Simulation summary

Within r2SCAN+rVV10, triclinic SeS2 (selenium disulphide) (P1, no. 1) is found to have an electron mass (at 15° from c) of 0.38 m_e, an electron mass (at 6° from the normal to the bc plane) of 0.96 m_e and an electron mass (at 21° from the normal to the ac plane) of 2.8 m_e.
tetragonal SrNbIr2Al (I-4m2, no. 119) was studied in r2SCAN, where its permittivity at 633 nm (ε1) equals 9.2 and its permittivity at 633 nm (ε2) equals 19.